We ran r2SCAN on Co16Nb6Si7 in Fm-3m and found that its isochoric heat capacity CV at T = 50 K is 81 J/(mol K), its isochoric heat capacity CV at T = 100 K is 307 J/(mol K), its isochoric heat capacity CV at T = 200 K is 548 J/(mol K), its isochoric heat capacity CV at T = 298 K is 632 J/(mol K), its isochoric heat capacity CV at T = 600 K is 699 J/(mol K) and its isochoric heat capacity CV at T = 1000 K is 713 J/(mol K).